Calculated properties

Task: estimate the PBE result for ordered W0.5Mo0.5Al5 (P312).
Answer: volume of the unit cell (12 atoms) 185.5 Å³

Task: estimate the r2SCAN result for La2Si2O7 (C2/m).
Answer: volume of the unit cell 323.4 Å³ and number of formula units Z 2